- InAl2Sb3 (space group Imm2): PET-OMat-S (machine-learned potential) cell volume V 385.8 Å³, number of formula units Z 2, volume per atom 32.15 Å³
- HfLiPd₂ (space group No. 225): BLYP cell volume V 272.8 Å³, number of formula units Z 4
- Co₃Ir₃Mo₂ (space group No. 187): PET-OMat-S (machine-learned potential) cell volume V 106.4 Å³, number of formula units Z 1
- TiNi2In (space group P4/mmm): HSE cell volume V (4 atoms) 57.13 Å³
- AsCa₂P₇ (space group No. 1): r²SCAN cell volume V 236.4 Å³, number of formula units Z 1, volume per atom 23.64 Å³
- GaSb₃Zr₂ (space group No. 115): r²SCAN cell volume V 135.5 Å³, number of formula units Z 1, volume per atom 22.58 Å³
- La₃O₁₂Ti₄ (space group No. 25): r²SCAN cell volume V 235.8 Å³, number of formula units Z 1
- CdMnS₂ (space group No. 160): GGA-PBEsol (remark: not the ground state) cell volume V (hexagonal axes, 12 atoms) 274.8 Å³
- HS (space group No. 92): rev-vdW-DF2 cell volume V (16 atoms) 249.7 Å³, volume per atom 15.61 Å³
- BCrGe₁₅Nb₃₁ (space group No. 8): r²SCAN cell volume V 1611 Å³, number of formula units Z 2, volume per atom 16.78 Å³
- Co₂IrTi (space group No. 123): MACE-MPA-0 (machine-learned potential) cell volume V 50.92 Å³, number of atoms in the cell 4
- O₈W₃Zr (space group No. 1): PET-MAD-S 1.6 (machine-learned potential) cell volume V (12 atoms) 126.7 Å³